Calculated properties

With r2SCAN shifted to the HSE06 gap, we obtain for LiGdPdSn (space group F-43m) a RI (long-wavelength limit) of 4.49, a clamped-ion dielectric permittivity ε(∞) of 20.2, a RI at 589 nm of 3.97, an optical absorption edge at 1 μm⁻¹ (direct transitions only) of 1.07 eV, a theoretical E_onset − Eg of 0.62 eV and an optical absorption edge at 10 μm⁻¹ (direct transitions only) of 1.10 eV.
Calculations on BaAgPoF (space group No. 129) with r2SCAN+rVV10 shifted to the HSE06 gap yield a RI (long-wavelength limit) of 2.62, a clamped-ion dielectric permittivity ε(∞) of 6.89, a RI at 589 nm of 2.94, a static electronic birefringence of 0.098, a birefringence value (Δn) at λ = 589 nm of 0.179 and an optical absorption edge at 1 μm⁻¹ (direct transitions only) of 1.72 eV.
Calculations on PbSe (lead selenide) (space group No. 63) with r2SCAN+rVV10 shifted to the HSE06 gap yield a RI (long-wavelength limit) of 3.85, a clamped-ion dielectric permittivity ε(∞) of 14.8, a RI at 589 nm of 4.98, a static electronic birefringence of 0.654, a birefringence value (Δn) at λ = 589 nm of 0.734 and an optical absorption edge at 1 μm⁻¹ (direct transitions only) of 1.37 eV. As measured, PbSe (Fm-3m) has a refractive index of 4.49 (at 25000 nm) and an electronic permittivity of 25.2 (298 K).
With r2SCAN shifted to the HSE06 gap with spin–orbit coupling, we obtain for TlCaI3 (space group No. 63) a RI (long-wavelength limit) of 2.16, a clamped-ion dielectric permittivity ε(∞) of 4.66, a RI at 589 nm of 2.27, a static electronic birefringence of 0.029, a birefringence value (Δn) at λ = 589 nm of 0.035 and an Abbe no. of 15.
Calculations on Sr2RhF8 (space group C2/m) with r2SCAN shifted to the HSE06 gap yield a RI (long-wavelength limit) of 1.58, a clamped-ion dielectric permittivity ε(∞) of 2.51, a RI at 589 nm of 1.62, a static electronic birefringence of 0.096, a birefringence value (Δn) at λ = 589 nm of 0.124 and an optical absorption edge at 1 μm⁻¹ (direct transitions only) of 2.32 eV.
With r2SCAN shifted to the HSE06 gap, we obtain for Li3Ra2TaN4 (space group No. 15) a RI (long-wavelength limit) of 2.33, a clamped-ion dielectric permittivity ε(∞) of 5.41, a RI at 589 nm of 2.44, a static electronic birefringence of 0.055, a birefringence value (Δn) at λ = 589 nm of 0.062 and an Abbe no. of 15.
Calculations on trigonal rubidium hexafluorogermanate with r2SCAN shifted to the HSE06 gap yield a RI (long-wavelength limit) of 1.44, a clamped-ion dielectric permittivity ε(∞) of 2.07, a RI at 589 nm of 1.45, a static electronic birefringence of 0.010, a birefringence value (Δn) at λ = 589 nm of 0.010 and an Abbe no. of 110. As measured, Rb2GeF6 (phase not stated) has a refractive index of 1.3898 (at 589 nm, least principal value).
With r2SCAN+rVV10 shifted to the HSE06 gap, we obtain for C12H19BiN2O4S (space group No. 7) a RI (long-wavelength limit) of 1.69, a clamped-ion dielectric permittivity ε(∞) of 2.86, a RI at 589 nm of 1.72, a static electronic birefringence of 0.099, a birefringence value (Δn) at λ = 589 nm of 0.113 and an Abbe no. of 30.
With r2SCAN shifted to the HSE06 gap with spin–orbit coupling, we obtain for BiSnO2F (space group No. 11) a RI (long-wavelength limit) of 2.29, a clamped-ion dielectric permittivity ε(∞) of 5.23, a RI at 589 nm of 2.45, a static electronic birefringence of 0.062, a birefringence value (Δn) at λ = 589 nm of 0.150 and an optical absorption edge at 1 μm⁻¹ (direct transitions only) of 2.71 eV.
With r2SCAN+rVV10 shifted to the HSE06 gap, we obtain for Tl2CeSmS4 (space group No. 10) a RI (long-wavelength limit) of 2.39, a clamped-ion dielectric permittivity ε(∞) of 5.71, a RI at 589 nm of 2.50, a static electronic birefringence of 0.016, a birefringence value (Δn) at λ = 589 nm of 0.011 and an optical absorption edge at 1 μm⁻¹ (direct transitions only) of 2.57 eV.
With r2SCAN shifted to the HSE06 gap, we obtain for La2CuScS5 (space group Pnma) a RI (long-wavelength limit) of 2.71, a clamped-ion dielectric permittivity ε(∞) of 7.35, a RI at 589 nm of 2.97, a static electronic birefringence of 0.032, a birefringence value (Δn) at λ = 589 nm of 0.051 and an optical absorption edge at 1 μm⁻¹ (direct transitions only) of 2.15 eV.
Calculations on C4H4ClCuN2S (space group P-1) with r2SCAN+rVV10 shifted to the HSE06 gap yield a RI (long-wavelength limit) of 2.07, a clamped-ion dielectric permittivity ε(∞) of 4.29, a RI at 589 nm of 2.44, a static electronic birefringence of 0.351, a birefringence value (Δn) at λ = 589 nm of 0.589 and an optical absorption edge at 1 μm⁻¹ (direct transitions only) of 2.16 eV.
With r2SCAN+rVV10 shifted to the HSE06 gap, we obtain for C4H9O3ReS (space group No. 19) a RI (long-wavelength limit) of 1.87, a clamped-ion dielectric permittivity ε(∞) of 3.49, a RI at 589 nm of 1.92, a static electronic birefringence of 0.133, a birefringence value (Δn) at λ = 589 nm of 0.163 and an Abbe no. of 21.
Calculations on Ca2O(SO4) (space group No. 12) with r2SCAN shifted to the HSE06 gap yield a RI (long-wavelength limit) of 1.67, a clamped-ion dielectric permittivity ε(∞) of 2.79, a RI at 589 nm of 1.69, a static electronic birefringence of 0.014, a birefringence value (Δn) at λ = 589 nm of 0.016 and an Abbe no. of 57.
With r2SCAN shifted to the HSE06 gap, we obtain for Ba2ZnF8 (space group No. 12) a RI (long-wavelength limit) of 1.88, a clamped-ion dielectric permittivity ε(∞) of 3.55, a RI at 589 nm of 3.32, a static electronic birefringence of 0.528, a birefringence value (Δn) at λ = 589 nm of 3.007 and an optical absorption edge at 1 μm⁻¹ (direct transitions only) of 1.99 eV.
Calculations on tavorite-type iron fluorosulfate (space group No. 15) with r2SCAN+U shifted to the HSE06 gap yield a RI (long-wavelength limit) of 1.77, a clamped-ion dielectric permittivity ε(∞) of 3.14, a RI at 589 nm of 1.82, a static electronic birefringence of 0.070, a birefringence value (Δn) at λ = 589 nm of 0.094 and an Abbe no. of 18.
Calculations on Cs3Cu5O4 (space group No. 14) with r2SCAN shifted to the HSE06 gap yield a RI (long-wavelength limit) of 1.94, a clamped-ion dielectric permittivity ε(∞) of 3.77, a RI at 589 nm of 2.03, a static electronic birefringence of 0.028, a birefringence value (Δn) at λ = 589 nm of 0.036 and an Abbe no. of 13.
Calculations on InSn4As5 (space group R3m) with r2SCAN+rVV10 shifted to the HSE06 gap yield a RI (long-wavelength limit) of 3.42, a clamped-ion dielectric permittivity ε(∞) of 11.7, a RI at 589 nm of 3.73, a static electronic birefringence of 0.144, a birefringence value (Δn) at λ = 589 nm of 0.415 and an optical absorption edge at 1 μm⁻¹ (direct transitions only) of 1.08 eV.
With r2SCAN+rVV10 shifted to the HSE06 gap, we obtain for C22H30N4O12Zn3 (space group No. 2) a RI (long-wavelength limit) of 1.71, a clamped-ion dielectric permittivity ε(∞) of 2.93, a RI at 589 nm of 1.79, a static electronic birefringence of 0.350, a birefringence value (Δn) at λ = 589 nm of 0.513 and an optical absorption edge at 1 μm⁻¹ (direct transitions only) of 3.24 eV.
Calculations on Ca2IBr3 (space group No. 166) with r2SCAN+rVV10 shifted to the HSE06 gap yield a RI (long-wavelength limit) of 1.80, a clamped-ion dielectric permittivity ε(∞) of 3.25, a RI at 589 nm of 1.84, a static electronic birefringence of 0.019, a birefringence value (Δn) at λ = 589 nm of 0.021 and an Abbe no. of 32.
With r2SCAN shifted to the HSE06 gap, we obtain for CaGe3S4 (space group No. 63) a RI (long-wavelength limit) of 3.37, a clamped-ion dielectric permittivity ε(∞) of 11.4, a RI at 589 nm of 4.18, a static electronic birefringence of 0.540, a birefringence value (Δn) at λ = 589 nm of 0.682 and an optical absorption edge at 1 μm⁻¹ (direct transitions only) of 1.14 eV.
With r2SCAN+rVV10 shifted to the HSE06 gap, we obtain for C9H6Br2Cl2N4O2 (space group No. 2) a RI (long-wavelength limit) of 1.93, a clamped-ion dielectric permittivity ε(∞) of 3.71, a RI at 589 nm of 1.97, a static electronic birefringence of 0.551, a birefringence value (Δn) at λ = 589 nm of 0.990 and an optical absorption edge at 1 μm⁻¹ (direct transitions only) of 1.80 eV.
Calculations on Cs2TaNiS4 (space group No. 70) with r2SCAN+rVV10 shifted to the HSE06 gap yield a RI (long-wavelength limit) of 2.06, a clamped-ion dielectric permittivity ε(∞) of 4.24, a RI at 589 nm of 2.15, a static electronic birefringence of 0.244, a birefringence value (Δn) at λ = 589 nm of 0.279 and an optical absorption edge at 1 μm⁻¹ (direct transitions only) of 2.58 eV.
With r2SCAN+rVV10 shifted to the HSE06 gap, we obtain for C18H14O (space group No. 4) a RI (long-wavelength limit) of 1.85, a clamped-ion dielectric permittivity ε(∞) of 3.44, a RI at 589 nm of 1.95, a static electronic birefringence of 0.131, a birefringence value (Δn) at λ = 589 nm of 0.200 and an Abbe no. of 10.